Calculated properties

r2SCAN run on La3Au4Si2 (C2/m, no. 12) finished: E_above_hull = 6 meV/atom, E_coh per atom = 4.78 eV per atom, density of states at the Fermi energy = 0.31 per eV per atom, band value of the electronic specific heat coefficient = 6.57 mJ/(mol K²), crystal density = 9.81 g/cm3, E_form (SOC) = -0.940 eV per atom
r2SCAN run on MoCr2Ga (P42/mmc) finished: E_above_hull = 123 meV/atom, E_coh per atom = 3.85 eV per atom, density of states at the Fermi energy = 0.51 per eV per atom, band value of the electronic specific heat coefficient = 4.80 mJ/(mol K²), crystal density = 8.00 g/cm3
r2SCAN+rVV10 run on RbI2 (I4/mmm, no. 139) finished: phonon entropy at 50 K = 53.1 J/(mol K), phonon entropy at 100 K = 97.2 J/(mol K), phonon entropy at 200 K = 147.0 J/(mol K), phonon entropy at 298 K = 176.4 J/(mol K), phonon entropy at 600 K = 228.6 J/(mol K), phonon entropy at 1000 K = 266.7 J/(mol K)
PBEsol+DMFT run on Ti2Pt6B (Fm-3m, no. 225) finished: electronic heat capacity coefficient = 55.134 mJ/(mol K²)